Computed values

crystal; symmetry; method; result
orthorhombic cadmium metastannate; -; PBEsol; unit-cell volume (20 atoms) 242.5 Å³
Zr3TiN; Pm-3m; PBEsol; "unit cell volume (5 atoms) 88.10 Å³; volume per atom 17.62 Å³"